Simulation summary

ordered PbS$_{0.5}$Se$_{0.5}$ (space group No. 12) / GGA-PBEsol / volume of the unit cell (16 atoms) 432.5 Å³
ordered AlP$_{0.5}$As$_{0.5}$ (space group No. 115) / PET-OMAD-S (machine-learned potential) / volume of the unit cell 86.50 Å³ / number of atoms in the cell 4
Nb3Co4Ge4 (space group Immm) / GGA-PBEsol / volume of the unit cell 298.9 Å³ / number of formula units Z 2
ordered In$_{0.5}$Ga$_{0.5}$N (space group No. 166) / GGA-PBE / volume of the unit cell (hexagonal axes, 12 atoms) 136.7 Å³ / volume per atom 11.39 Å³
RbSm2CuS4 (space group Cmcm) / r²SCAN / volume of the unit cell 784.3 Å³ / number of atoms in the cell 32
Zn$_2$Mo$_3$N (space group No. 213) / r²SCAN / volume of the unit cell 310.6 Å³ / number of formula units Z 4
Cu$_2$Bi$_2$O$_5$ (space group No. 72) / r²SCAN+rVV10 / volume of the unit cell (36 atoms) 478.4 Å³
RuTiSr$_2$O$_6$ (space group No. 124) / MACE-MPA-0 (machine-learned potential) / volume of the unit cell (Z = 2) 248.6 Å³ / volume per atom 12.43 Å³